1. BiCdK₂SbSr [I2₁2₁2₁]: PBEsol cell volume V (24 atoms) 876.4 Å³
2. F₄H₂Mg [C2/m]: rev-vdW-DF2 cell volume V 128.2 Å³, number of atoms in the cell 14
3. Al₂AsGa₂N₃ [Cm]: PET-OMAD-S (machine-learned potential) cell volume V (16 atoms) 214.1 Å³
4. KBiO3 [R-3]: PBE cell volume V (hexagonal axes) 538.9 Å³, number of formula units Z 6
5. intermetallic Ti₇Ru [I4/mmm]: HISS cell volume V (Z = 2) 261.1 Å³
6. intermetallic MgHfIr₂ [Fm-3m]: r²SCAN cell volume V 254.7 Å³, number of formula units Z 4
7. hcp Pb: r²SCAN cell volume V 61.94 Å³, number of atoms in the cell 2, volume per atom 30.97 Å³
8. rock-salt STh: vdW-DF2 cell volume V (8 atoms) 203.8 Å³